Sc6GeSe5 in C2/m, (131) surface by DFT-r2SCAN → surface energy σ 0.6 J m-2
Hf4FeC3P2 in No. 11, (10-1) slab by DFT-r2SCAN → surface energy σ 1.7 J m-2
ordered Cr2In0.5Al0.5C in No. 187, (11-20) slab, 4.3 Å thin film by MACE-MPA-0 (machine-learned potential) → surface energy σ 2.1 J m-2
BiTiTaO6 in No. 163, (0001) slab, top layer a half-occupied layer of Bi, then 3 O by DFT-r2SCAN → surface energy σ 0.5 J m-2
ZrNiAuAl in No. 164, (10-10) slab, 14.7 Å thin film by SevenNet-0 (machine-learned potential) → surface energy σ 1.6 J m-2
In8Sn3 in C2/m, (100) surface, 15.3 Å film by DFT-PBEsol → surface energy σ 0.5 J m-2
Rh in No. 166, (0001) slab, 13.1 Å thin film by DFT-PBEsol → surface energy σ 2.3 J m-2
Li11CuMo6O24 in No. 1, (01-1) slab by DFT-r2SCAN → surface energy σ 0.5 J m-2
NaLaSe2 in No. 166, (11-20) slab, 13.0 Å thin film by DFT (LDA) (remark: doubtful: it includes the strain energy of another functional's geometry) → surface energy σ 0.8 J m-2
ZrPt2Cu in No. 123, (111) slab by DFT-r2SCAN → surface energy σ 1.3 J m-2
AgCuZnGeTe4 in I-4, (121) surface by r2SCAN+rVV10 → surface energy σ 0.5 J m-2
Li2ZnF4 in No. 74, (110) slab by DFT-r2SCAN (remark: may be polar) → surface energy σ 0.9 J m-2
scheelite-type LuVO4 in I41/a, (101) surface, 13.5 Å film by r2SCAN+D3(BJ)-ATM (remark: doubtful: it includes the strain energy of another functional's geometry) → surface energy σ 1.3 J m-2
IrCo in No. 164, (10-11) slab, 6.6 Å thin film by PET-OMat-S (machine-learned potential) → surface energy σ 2.7 J m-2
CaC2-type BaO2, (001) slab by r2SCAN+rVV10 → surface energy σ 0.5 J m-2
Gd3AlO6 in No. 36, (110) slab, top layer O, then Gd, O and Al by DFT-r2SCAN → surface energy σ 1.1 J m-2
Tl3S2 in Pm, (102) surface by r2SCAN+rVV10 → surface energy σ 0.4 J m-2
Mg2(CH2O2N)(BO3) in P21, (100) surface by r2SCAN+rVV10 → surface energy σ 0.4 J m-2
BeGeSi29N40 in No. 1, (100) slab by DFT-r2SCAN → surface energy σ 2.6 J m-2
Hg3BeSe4 in No. 121, (101) slab by DFT-r2SCAN → surface energy σ 0.3 J m-2
La2Mo3O12 in No. 113, (001) slab, top layer O, then Mo by DFT-r2SCAN → surface energy σ 0.5 J m-2
Bi2MnTiO6 in No. 146, (10-11) slab by DFT-r2SCAN → surface energy σ 0.8 J m-2
HfNi4As2 in No. 136, (201) slab, spin polarisation off by DFT-r2SCAN → surface energy σ 1.6 J m-2
CaSn3 in Pm-3m, (110) surface, ending in half a plane of Sn over CaSn by DFT-r2SCAN → surface energy σ 0.6 J m-2